{"compound": "Ba2 Mn1 O6 Zr1", "space_group": "Fm-3m, cubic", "method": "r2SCAN+U", "unit cell volume (40 atoms) [Å³]": 528.0, "volume per atom [Å³]": 13.20}
{"compound": "TaTi4C5", "space_group": "I4/m", "method": "r2SCAN", "unit cell volume (Z = 2) [Å³]": 206.9}
{"compound": "Fe1 Pt2 Ta1", "space_group": "I4/mmm, tetragonal", "method": "EAM (force field)", "unit cell volume (8 atoms) [Å³]": 115.9, "volume per atom [Å³]": 14.49}
{"compound": "Al2 Ga1 N4 Sc1", "space_group": "P4mm, tetragonal", "method": "PET-MAD-S 1.6 (machine-learned potential)", "unit cell volume [Å³]": 75.03, "number of formula units Z": 1}